Computed values

La3PuO4Cl4 (Pmm2) was studied in HSE06 hybrid DFT, where its calculated Eg (direct) equals 3.27 eV.
Within r²SCAN+rVV10, glassy In0.17Se0.83 (remark: a learned potential made the glass) is found to have a density of 4.81 g/cm^3.
Within r2SCAN meta-GGA, the Na2MnN4H8(1 0 0) surface (P21/c) (terminated by 2 H over a half layer of H, a half layer of N, N, a half layer of H and NaMn) is found to have a sphere-integrated magnetisation of the outermost manganese atoms of 3.96 μ_B.
Within r2SCAN meta-GGA, AlY4S3 (Cmmm) is found to have a real permittivity ε′ at 633 nm of -1.1 and an Im(ε) at 633 nm of 11.
Within r2SCAN meta-GGA, Ag4CuBr5 (R3m) is found to have an atomic volume of 28.4 Å³/atom.
V2Eu2O7 (C2/m) was studied in r2SCAN meta-GGA, where its total magnetic moment per atom equals 1.27 Bohr magnetons per atom.
Within r2SCAN meta-GGA, In2Ag5F12 (C2/m) is found to have a mean-field estimate of the ordering temperature of 170 K, a Curie–Weiss temperature of -161 K, an energy span of the magnon dispersion of 91 meV and a highest magnon speed of 87 km/s.
Within PET-OMat-S (machine-learned potential), VRbBr6 (C2/m) (keeping the CsVBr6 lattice) is found to have a lowest zone-center optical phonon frequency (negative if imaginary) of 23.62 1/cm.
CaIn2Ge (Fm-3m) was studied in HSE06 hybrid DFT, where its atomic volume equals 25.9 Å³/atom.
Sr2NF (Fd-3m) was studied in r2SCAN meta-GGA, where its N 2p electron count per atom (filled states) equals 4.9, its normalized first moment of the occupied N 2p projected density of states about the VBM equals -0.35 eV, its F 2p electron count per atom (filled states) equals 5.8 and its normalized first moment of the occupied F 2p projected density of states about the VBM equals -6.10 eV.
tongbaite (chrome carbide) was studied in HSEsol, where its stiffness matrix element C33 equals 430 GPa, its stiffness matrix element C44 equals 210 GPa and its stiffness matrix element C66 equals 226 GPa.
Within r²SCAN+rVV10 with HSE06 band edges, a vacancy on the Mg sublattice (VMg) in BiMgSr2Sb (Cmc21) (defect formation energy minimized over growth conditions) (remark: further charges may be stable) is found to have an E_f(q = -1, EF = E_VBM) of 2.02 eV and an E_f(q = -2, EF = E_VBM) of 2.18 eV.
W3Sn on a-Al2O3 was studied in r2SCAN meta-GGA (remark: a learned potential made the glass), where its electrode work function (WF) after interface cleavage equals 4.47 eV and its unrelaxed W_sep equals 0.614 J/m^2.
Within r2SCAN meta-GGA, RbGaPH (P3m1) (at 300 K) is found to have an a-axis lattice thermal conductivity of 3.2 W/mK, a κ_lat (b axis) of 3.2 W/mK and a lattice thermal conductivity κl in the c direction of 2.1 W/mK.
Within r2SCAN meta-GGA, ordered Hf0.5Zr0.5Pt (Amm2) is found to have an imaginary dielectric function ε2 (interband only) at 0.5 eV of 56, an imaginary dielectric function ε2 (interband only) at 0.75 eV of 51, an imaginary dielectric function ε2 (interband only) at 1 eV of 46, an imaginary dielectric function ε2 (interband only) at 1.25 eV of 31, an imaginary dielectric function ε2 (interband only) at 1.5 eV of 23 and an imaginary dielectric function ε2 (interband only) at 2 eV of 18.
Within r²SCAN+U, Sn2Fe10NiBa2O22 (P-3m1) (for T = 600 K) is found to have a phononic part of the thermal conductivity of 2.5 W/mK, a lattice contribution to thermal conductivity in the isotopically pure limit of 2.5 W/mK, a lattice thermal conductivity κL for 100 nm grains of 2.1 W/mK, a lattice thermal diffusivity (D_lat) of 0.76 mm²/s, a volumetric heat capacity at constant volume of 3.27 MJ/(m³ K) and an anharmonic phonon line width in % of frequency (heat-capacity-weighted average) of 4.2.